Calculated properties

Ir3Cu2 (space group R-3m) | r2SCAN | average volume of iridium atoms by Bader partitioning 15.2 Å³ | average volume of copper atoms by Bader partitioning 10.6 Å³